Formula	Symmetry	Functional	Remark	Result
GaAlO3	No. 8	DFT-PBE	-	unit cell volume (20 atoms) 207.1 Å³
In2Ga3AsN4	No. 1	DFT-PBEsol	-	unit cell volume (Z = 1) 147.4 Å³; volume per atom 14.74 Å³
CeS	Fm-3m	MACE-MPA-0 (machine-learned potential)	-	unit cell volume (8 atoms) 184.9 Å³; volume per atom 23.11 Å³
Pd4AuCuSn4	No. 6	DFT-r2SCAN	-	conventional cell volume 189.4 Å³; number of atoms in the cell 10
Mg3Cd2HgTe6	P3m1	r2SCAN+SOC	-	volume of the unit cell (12 atoms) 414.5 Å³
Na2PdCl4	P4/ncc	DFT-r2SCAN	-	unit-cell volume (28 atoms) 685.2 Å³; volume per atom 24.47 Å³
BCl3	No. 176	DFT-r2SCAN	-	volume of the conventional unit cell (8 atoms) 222.1 Å³
PdNiGeSi	No. 31	PET-OMat-S (machine-learned potential)	-	cell volume V 115.3 Å³; number of atoms in the cell 8
SrMgPt2Zn	I-4m2	DFT-PBEsol	-	unit-cell volume (Z = 2) 201.1 Å³
Cu2Sb	No. 12	r2SCAN+rVV10	-	unit cell volume 201.1 Å³; number of formula units Z 4; volume per atom 16.76 Å³
Fe6Co6PtNi	P4mm	EAM (force field)	-	conventional cell volume 160.4 Å³; number of atoms in the cell 14
Mg2LuB6	Cmmm	DFT-PBEsol	-	volume of the conventional unit cell (Z = 2) 180.3 Å³
CSi3	No. 115	GFN1-xTB (tight binding)	-	volume of the unit cell (Z = 1) 64.15 Å³
Cr2InC	No. 194	DFT-r2SCAN	doubtful: the run may have ended in a false, metastable or unconverged electronic or spin state	volume of the unit cell (Z = 2) 104.4 Å³
CuSe3Br	No. 53	DFT-r2SCAN	-	unit-cell volume (Z = 4) 529.0 Å³; volume per atom 26.45 Å³
Pb2TiSnO6	No. 123	SevenNet-l3i5+D3(BJ) (machine-learned potential)	-	unit cell volume 130.3 Å³; number of formula units Z 1